First-principles data

Formula & Space group & System & Theory & ΔE_ads of undissociated N2 at the r²SCAN level [eV] \\
\hline
rock-salt SrO & Fm-3m & (100) surface & r²SCAN & -0.10 \\
Nd5GaSe4 & I4/m & (130) surface & r²SCAN & -0.39 \\
CoLuSi(101) & Pnma & - & r²SCAN & -1.57 \\